DFT results

When α-quartz-type GaAsO4 (space group P3121) is calculated with derived from HSE06 and from an estimate of the branch point (r2SCAN), the shifted BPE referenced to the bottom of the conduction band is -1.109 eV.